Computed values

SevenNet-0 (machine-learned potential) gives monoclinic PdNiGeSi (space group Pm, no. 6) a conventional cell volume of 114.5 Å³ and a number of formula units Z of 2.

r2SCAN meta-GGA predicts that orthorhombic potassium metasilicate (K2SiO3) (space group Cmcm, no. 63) has a conventional cell volume of 396.2 Å³, a number of atoms in the cell of 24 and a volume per atom of 16.51 Å³.

HSE06 hybrid DFT predicts that monoclinic Sc3AsS3 (space group Cm, no. 8) has a conventional cell volume of 409.7 Å³, a number of formula units Z of 2 and a volume per atom of 29.26 Å³.

r2SCAN meta-GGA predicts that monoclinic Mg13Rh (space group C2/m, no. 12) has a conventional cell volume of 592.8 Å³ and a number of formula units Z of 2.

r2SCAN+U predicts that monoclinic Rb2FeI3Br (space group P2_1, no. 4) has a conventional cell volume (Z = 2) of 676.2 Å³.

PET-OMat-S (machine-learned potential) gives orthorhombic Ag2GeS2Se (space group Cmc2_1, no. 36) a conventional cell volume (Z = 4) of 579.9 Å³.

SevenNet-0 (machine-learned potential) gives cubic HfRe (space group Pm-3m, no. 221) a conventional cell volume (Z = 1) of 35.39 Å³.

DFT-LDA predicts that cubic MgPd2Ag (space group Fm-3m, no. 225) has a conventional cell volume (16 atoms) of 239.9 Å³.

r2SCAN meta-GGA gives tetragonal Sr3Lu2O5Br2 (space group I4/mmm, no. 139) a conventional cell volume of 458.2 Å³ and a number of formula units Z of 2.

PET-OMat-S (machine-learned potential) predicts that monoclinic AuGa2AlP4 (space group Pm, no. 6) has a conventional cell volume (Z = 1) of 168.8 Å³.

r2SCAN+rVV10 predicts that triclinic Y2C3Sb (space group P-1, no. 2) has a conventional cell volume of 865.9 Å³, a number of formula units Z of 8 and a volume per atom of 18.04 Å³.

r2SCAN+rVV10 gives PbAcCuS3 (space group P21/m) a conventional cell volume of 299.5 Å³ and a number of formula units Z of 2.

r2SCAN meta-GGA predicts that half-Heusler ScNiSb (space group F-43m) has a conventional cell volume (12 atoms) of 224.4 Å³.

r2SCAN meta-GGA predicts that cubic BeSe2 (space group Pa-3, no. 205) has a conventional cell volume of 209.2 Å³ and a number of atoms in the cell of 12.

r2SCAN meta-GGA predicts that ZrTaTi2 (space group Fm-3m) has a conventional cell volume of 296.8 Å³, a number of atoms in the cell of 16 and a volume per atom of 18.55 Å³.

r2SCAN meta-GGA gives cubic TiRhCuPb (space group F-43m, no. 216) a conventional cell volume of 257.3 Å³ and a number of formula units Z of 4.